Computed values

Calculations on Rb2AgVS4 (space group Fddd) with r2SCAN+rVV10 yield a zz component of the V electric-field-gradient tensor in its principal axis system of 1.71 ×10²¹ V/m², a V-site field-gradient asymmetry parameter of 0.66, an abs(CQ) for V of 2.15 MHz, a highest-frequency V NQR line of 0.439 MHz, a zz component of the S electric-field-gradient tensor in its principal axis system of -4.11 ×10²¹ V/m² and a S-site field-gradient asymmetry parameter of 0.91. Calculations on KNaMoO2F4 (space group P4/nmm) with r2SCAN + spin-orbit coupling (remark: The holes are so heavy that they may hop rather than move in bands, which the calculation assumes) yield an electrical conductivity per relaxation time σ/τ of the undoped material at 900 K of 3.5e-05 ×10¹⁸ per Ω m s. With r²SCAN, we obtain for CaLaRhPt (space group Amm2) a free-carrier plasma frequency of 1.57 eV, a root mean square (RMS) electron velocity on the Fermi surface of 3.56 ×10⁵ m/s, a ρλ of 78.3 ×10⁻¹⁶ Ω m², a smallest principal plasma frequency of 1.10 eV, a maximum plasma energy ħω_p of 2.21 eV and a ρλ along the most favorable axis of 42.0 ×10⁻¹⁶ Ω m². Calculations on YCuAuIn (space group F-43m) with r²SCAN yield a density of electronic states at εF of 0.35 per eV per atom. Calculations on CrUOSe2 (space group C2/m) with r²SCAN yield a magnetization of 0.76 T and a spin polarization of the density of states at the Fermi level of 100 %. With r2SCAN+rVV10 with HSE06 band edges, we obtain for germanium-site aluminum (AlGe) in GeSe2 (space group Fdd2) (site at 0 0 0, multiplicity 8, Wyckoff letter a) (remark: further charges may be stable) an acceptor ionization energy (−1/0) of 0.76 eV and a (−1/0) thermodynamic transition level below the conduction band edge of 1.72 eV. Calculations on CuMn2O6 (space group P-31m) with r2SCAN+U yield a magnetization of 0.42 T and a spin polarization of the density of states at the Fermi level of 100 %. Calculations on YRh4GaSn2 (space group R-3m) with r²SCAN yield an Y 4d electron count per atom (filled states) of 2.0, a mean energy of the filled yttrium 4d states measured from the Fermi level of -2.89 eV, a Rh 4d electron count per atom (filled states) of 8.5, a mean energy of the filled rhodium 4d states measured from the Fermi level of -2.62 eV, a Ga 4s electron count per atom (filled states) of 1.1 and a mean energy of the filled gallium 4s states measured from the Fermi level of -7.59 eV. With r²SCAN, we obtain for BaCuAg (space group P-6m2) an average net Bader charge per Ba atom of 1.23 e, an average net Bader charge per Cu atom of -0.51 e and an average net Bader charge per Ag atom of -0.73 e. With r²SCAN, we obtain for Sc3Zn2 (space group P4/mmm) a Sc 3d electron count per atom (filled states) of 2.1, a mean energy of the filled scandium 3d states measured from the Fermi level of -1.30 eV, a Zn 3d electron count per atom (filled states) of 9.9 and a mean energy of the filled zinc 3d states measured from the Fermi level of -7.23 eV. Calculations on MoFeAs (space group Pnma) with r²SCAN yield a Mo 4d electron count per atom (filled states) of 5.5, a mean energy of the filled molybdenum 4d states measured from the Fermi level of -2.76 eV, a Fe 3d electron count per atom (filled states) of 6.9, a mean energy of the filled iron 3d states measured from the Fermi level of -2.31 eV, an As 4s electron count per atom (filled states) of 1.5 and a mean energy of the filled arsenic 4s states measured from the Fermi level of -13.02 eV. With HSE06, we obtain for HfGeVO6 (space group P4_2nm) a magnitude of the largest V magnetic moment within atomic spheres of 0.81 Bohr magnetons. Calculations on the (20-1) surface of Ba2Pd(PO4)2 (space group C2/m) (outermost layer Ba, subsurface O) with r²SCAN yield an outward shift δz of outer Ba atoms with respect to mid-slab of -0.31 angstrom. With BEEF-vdW, we obtain for Na3VTe4 (space group R3m) (at 6 GPa) a mean atomic volume of 25.8 Å3/atom. With r²SCAN, we obtain for SrAu2In4 (space group Cmmm) a closest Au–Au contact distance of 2.71 angstrom, a shortest Au–In distance of 2.85 angstrom and a shortest Sr–Au distance of 3.44 angstrom. With r²SCAN, we obtain for the (110) surface of Nb3In (space group Pm-3n) a surface energy σ of 2.08 J m-2. With r2SCAN with HSE06 band edges, we obtain for a sulfur-on-zinc antisite (SZn) in ordered Cd0.8Zn0.2S (space group R3m) a zero-phonon line (ZPL) for electron capture at q = +1 of 1.55 eV, a relaxation energy E_rel (electron capture, initial charge +1) of 0.45 eV, a ⟨ħω⟩ (e⁻ capture, initial q = +1) of 23 meV, a classical barrier for nonradiative electron capture in the +1 charge state of 0.68 eV, a luminescence band maximum for radiative capture of an electron by the defect with charge +1 of 1.10 eV and a 300 K emission peak width (FWHM) for capture of a CBM electron by the +1 charge state of 0.37 eV. Calculations on CeMnCuGe2 (space group I-4m2) with MACE-MPA-0 (machine-learned potential) (remark: without LO-TO splitting) yield a highest optical phonon frequency at Γ of 215 cm⁻¹. Calculations on the (100) surface of ZrPt7Ge2 (space group I4/mmm) (8.0 Å thick film) with HSE06 (remark: doubtful: it includes the strain energy of another functional's geometry) yield a surface energy σ of 1.81 J m-2. Calculations on ordered Cd0.75Zn0.25Pt (space group I4/mmm) with GGA-PBEsol yield a lowest q = 0 optical phonon frequency ν_opt (minus sign if imaginary) of 70.54 cm⁻¹. With r²SCAN, we obtain for MgZr3N (space group Pm-3m) an absorption cross section per particle volume (C_abs/V) for a small sphere immersed in water, 400 to 700 nm of 15 μm²/μm³ and an absorption cross section per particle volume (C_abs/V) for a small sphere immersed in water, 700 to 1350 nm of 5.5 μm²/μm³. Calculations on PbZrF6 (space group Cmme) with optB88-vdW (remark: doubtful) yield an average electron effective mass of 2.34 m_0. Calculations on the (010) surface of ZnAlPS (space group Pmn2_1) with r²SCAN yield a surface ionization potential of 5.68 eV. Calculations on Ti2NbSi2 (space group P4/mbm) with PBEsol+DMFT at 600 K with a fixed double counting, paramagnetic yield an energy gap from paramagnetic DMFT of 0.0 eV, a DMFT mass enhancement of 1.13, a Sommerfeld coefficient γ per formula unit from DMFT of 6.3 mJ/(mol K²), a maximum DMFT instantaneous local moment √⟨m_z²⟩ of 1.75 Bohr magnetons and a largest long-time local moment (z component, paramagnetic DMFT) of 0.05 Bohr magnetons.